{"formula": "MgVP2O7", "sg": "P21/c", "xc": "r2SCAN+U", "hull distance [meV/atom]": 9, "crystal density [g/cm3]": 3.35}
{"formula": "film of tin on aluminum arsenide (110)", "xc": "r²SCAN", "specific interfacial energy [J m⁻²]": 0.661}
{"formula": "Li2NpN2", "sg": "P-3m1", "xc": "r²SCAN", "largest sphere-integrated spin magnetic moment [Bohr magnetons]": 2.70}
{"formula": "KMgAlF6", "sg": "Imma", "xc": "r²SCAN", "hull distance [meV/atom]": 10, "cohesive energy Ec [eV per atom]": 4.98, "crystal density [g/cm3]": 2.78}
{"formula": "Y3SnC", "sg": "Pm-3m", "case": "neutral Y vacancy, Y-rich", "xc": "r²SCAN", "unrelaxed formation energy E_f [eV]": 2.84}
{"formula": "SbSeCl", "sg": "Pnma", "xc": "r2SCAN+rVV10", "effective hole mass parallel to b [m_0]": 1.1, "hole effective mass along c [m_0]": 5.1, "effective mass of holes in the a direction [m_0]": 6.8}
{"formula": "RaCa2Sb2", "sg": "P-3m1", "case": "Te-for-Sb substitution, site fraction 1/12", "xc": "HSE06", "remark": "doubtful: it includes the strain energy of another functional's geometry", "energy of substitution [eV]": -0.33}
{"formula": "RaNb2F11", "sg": "Ibam", "xc": "r²SCAN", "distance between the nearest niobium and fluorine atoms [Å]": 1.94, "distance between the nearest radium and fluorine atoms [Å]": 2.73}
{"formula": "K2SrCdBi2", "sg": "Pmc21", "xc": "r2SCAN+rVV10", "electron effective mass m* [m_0]": 0.05}
{"formula": "La3Ni8Ga", "sg": "R3m", "xc": "r²SCAN", "absorption cross section per unit volume of a small sphere in water from 400 to 700 nm [μm²/μm³]": 12, "absorption cross section per unit volume of a small sphere in water from 700 to 1350 nm [μm²/μm³]": 4.2}
{"formula": "Fr2NaHoCl6", "sg": "Fm-3m", "xc": "r2SCAN+rVV10", "VB1–VB2 splitting [eV]": 0.00}
{"formula": "cubic GaV4Se8", "xc": "HSE06", "conduction-band density-of-states effective mass [m_0]": 4.7, "NC (300 K) [per cm³]": 2.6e+20, "effective mass of holes [m_0]": 1.3, "hole DOS mass mdh [m_0]": 2.5, "effective DOS Nv (T = 300 K) [per cm³]": 1e+20}
{"formula": "Pb2Y2O7", "sg": "Fd-3m", "xc": "HSE06", "computed bandgap [eV]": 2.32}
{"formula": "Zr2RuAu", "sg": "P4/mmm", "xc": "r²SCAN", "average volume per atom [A^3/atom]": 18.6}
{"formula": "C5H9Br4FeN2", "sg": "P21", "xc": "r2SCAN+SOC", "magnetic anisotropy constant K [MJ/m³]": 0.047, "MCA energy [meV per magnetic atom]": 0.089}
{"formula": "La3FeGaS7", "sg": "P63", "case": "(10-10) surface plane, a half layer of Fe termination above 2 S, from the bulk band edges", "xc": "r²SCAN", "surface ionization potential [eV]": 4.70}
{"formula": "Ga4BiAs3", "sg": "Amm2", "case": "conduction-band electrons", "xc": "r2SCAN+SOC", "remark": "The undoped crystal's own electrons and holes change the coefficient by 10 μV/K or more up to 10¹⁹ per cm³ at 300 K, up to 10¹⁹ at 600 K and up to 10²⁰ at 900 K, and the second set's often at heavier doping and lower temperature too. Those values hang on the overlap, and on giving electrons and holes the same relaxation time. r2SCAN can close a real gap. HSE06 gives these bands a gap of 0.04 eV", "S at carrier concentration 1e+18 cm⁻³ and T = 900 K [μV K⁻¹]": -48, "S at carrier concentration 1e+19 cm⁻³ and T = 900 K [μV K⁻¹]": -63, "S at carrier concentration 1e+20 cm⁻³ and T = 900 K [μV K⁻¹]": -138}
{"formula": "Y3Ag2Sn4", "sg": "C2/m", "xc": "r²SCAN", "interband imaginary permittivity ε″ at 0.5 eV": 34, "interband imaginary permittivity ε″ at 0.75 eV": 30, "interband imaginary permittivity ε″ at 1 eV": 21, "interband imaginary permittivity ε″ at 1.25 eV": 20, "interband imaginary permittivity ε″ at 1.5 eV": 22, "interband imaginary permittivity ε″ at 2 eV": 21}
{"formula": "RbCdVF6", "sg": "Imma", "xc": "HSE06", "size of the largest magnetic moment inside any vanadium atomic sphere [Bohr magnetons]": 1.52}
{"formula": "YNiZn2", "sg": "Cmcm", "xc": "r²SCAN", "optical reflectivity R at 450 nm [%]": 55, "optical reflectivity R at 550 nm [%]": 62, "optical reflectivity R at 633 nm [%]": 65, "optical reflectivity R at 650 nm [%]": 66}
{"formula": "C15H17ClN2", "sg": "P-1", "xc": "r2SCAN+rVV10", "ΔEf [eV per atom]": -0.06}
{"formula": "Ba2B2O5", "sg": "P-1", "xc": "r²SCAN", "Ba-projected mean phonon frequency [1/cm]": 99, "B-projected mean phonon frequency [1/cm]": 886, "O-projected mean phonon frequency [1/cm]": 453}
{"formula": "Gd2WO6", "sg": "P2/c", "case": "temperature: 300 K", "xc": "r²SCAN", "phonon frequency at 50% of cumulative κ_lat (grain size 100 nm) [1/cm]": 64, "phonon frequency at 90% of cumulative κ_lat (grain size 100 nm) [1/cm]": 171}
{"formula": "Cs2Au2Se3", "sg": "C2/c", "xc": "r2SCAN+rVV10", "hole effective mass at 8° from the normal to the bc plane [m_0]": 0.65, "m* of holes at 8° from the c-axis [m_0]": 6.4, "effective hole mass parallel to b [m_0]": 29}